formula	space group	system	method	remark	result
Sr$_{2}$Cu$_{4}$InSn$_{3}$	P-4m2	-	r2SCAN	-	plasma frequency 5.35 eV; rms Fermi velocity 7.84 ×10⁵ m/s; resistivity times mean free path 13.9 ×10⁻¹⁶ Ω m²; lowest plasma frequency 4.80 eV; highest plasma frequency 5.61 eV; resistivity times mean free path along best axis 12.5 ×10⁻¹⁶ Ω m²
K5AuP2	P63/mmc	interstitial K	r²SCAN+rVV10 with HSE06 band edges	-	transition level above valence band (+1/0) 1.19 eV; transition level below conduction band (+1/0) 0.04 eV
Sr2LaPt	P4/nmm	(001) surface, ending in Sr over Sr and Pt	r2SCAN	-	work function 2.5 eV
GaPSb (Sb fraction 0.6875)/Si$_{0.09375}$Ge$_{0.78125}$Sn$_{0.125}$ interface grown on In$_{0.35}$Ga$_{0.65}$As(110)	-	-	HSE06 + spin-orbit coupling	this method failed a lab check: barrier for electrons	electron barrier from the first layer into the second -0.410 eV
Mn$_{2}$Sc$_{2}$O$_{7}$	Fd-3m	(110) surface plane, top layer a half layer of O, then a half layer of MnSc, a half layer of O and MnScO$_{3}$, from the bulk band edges	r²SCAN+U	-	surface electron affinity 5.0 eV
Nb3Mo3AlSn	R3	-	r2SCAN	-	bulk modulus 199 GPa
GeSiS$_{3}$	P2$_{1}$/c	-	HSE06	-	calculated least direct gap 2.90 eV; calculated band gap with spin-orbit coupling 2.90 eV
Ba$_{2}$Zn$_{2}$PBiO	Cm	-	HSE06	-	formation energy -1.2 eV per atom
Y$_{2}$O$_{2}$Te (yttrium oxytelluride)	I4/mmm	Te vacancy defect, under the most favorable growth conditions for the defect	r²SCAN with HSE06 band edges	further charges may be stable; Its formation energy is below zero at every Fermi level, so either the crystal takes up this defect in bulk, or a competing phase that would limit it isn't listed	formation energy with Fermi level at valence band top (charge +2) -3.25 eV; formation energy with Fermi level at valence band top (charge +1) -1.79 eV; formation energy with Fermi level at valence band top (charge 0) -0.18 eV
Mg$_{2}$ZrAl	P4/mmm	-	r2SCAN	-	calculated band gap 0.0 eV
Sn3(PO4)F3	R3	-	r2SCAN	-	field gradient Vzz (Sn) -25.2 ×10²¹ V/m²; field gradient's asymmetry (Sn) 0.33; field gradient Vzz (P) 0.146 ×10²¹ V/m²; field gradient's asymmetry (P) 0.00; field gradient Vzz (F) 10.6 ×10²¹ V/m²; field gradient's asymmetry (F) 0.22
monoclinic HfZrO$_{4}$(001) [ferroelectric hafnia (100)]/BaSiF$_{6}$(10-10) heterointerface	-	-	r²SCAN+rVV10 with HSE06 band edges	-	valence offset (film less substrate) 2.55 eV; conduction offset (film less substrate) -2.05 eV
CsKNa2Te2	P4mm	+2.4% biaxial strain in the (110) plane, other dimensions held	LDA	-	calculated smallest direct gap 1.581 eV
TaMoReSe$_{6}$	Cm	two-dimensional (2D) nanosheet, layer count 1	optB88-vdW	-	surface electron affinity 4.3 eV
NaGeP	R3m	-	r²SCAN+rVV10	-	electron mass (in the ab plane) 0.23 m_e; electron mass (along c) 0.60 m_e
TiSnO$_{4}$	Cm	Ti-site Nb, 2a site at (0.34, 0, 0.82)	r²SCAN with HSE06 band edges	further charges may be stable	unpaired electrons (charge +1) 0.00; unpaired electrons (charge 0) 1
Sc$_{8}$In$_{7}$RhF$_{48}$	R-3	-	r2SCAN	-	density 3.78 g/cm³; energy above competing phases 5 meV/atom; cohesive energy 4.97 eV/atom
CoSn(SO$_{4}$)$_{2}$	P-1	-	r²SCAN+U and HSE06	has imaginary modes	electronic permittivity 3.12; refractive index 1.77; birefringence 0.031; reflectance below the gap 0.077; electronic polarisability 15.5 Å³ per formula unit; highest polar longitudinal frequency 1255 cm-1
BiIn$_{2}$IrO$_{8}$	Cmmm	-	r2SCAN	-	electron mass (along a) 3.2 m_e; electron mass (along b) 4.5 m_e; electron mass (along c) 9.8 m_e
ZrNbSn$_{2}$Sb$_{2}$	P4mm	-	r2SCAN	-	formation energy -0.4 eV per atom
L12 scandium trialuminide	-	(100) surface plane, top layer 2 Al, then ScAl	r2SCAN	-	work function 4.4 eV
Tm2Cu2O5	Pna21	-	r²SCAN+U	-	electrons per atom (filled shells, Tm 5d) 1.2; band centre from the valence band top (filled shells, Tm 5d) -3.27 eV; electrons per atom (filled shells, Cu 3d) 9.2; band centre from the valence band top (filled shells, Cu 3d) -3.47 eV; electrons per atom (filled shells, O 2p) 5.0; band centre from the valence band top (filled shells, O 2p) -2.61 eV
CaMg$_{2}$N$_{2}$ (calcium magnesium nitride)	P-3m1	H interstitial	r²SCAN with HSE06 band edges	further charges may be stable	transition level above valence band (+1/-1) 2.38 eV; transition level below conduction band (+1/-1) 0.87 eV
monoclinic NbAs2 (10-1)/cubic Rb2PtCl6 (111) interface	-	-	r²SCAN+rVV10	-	shortest distance across 3.18 Å; interface dipole 0.16 eV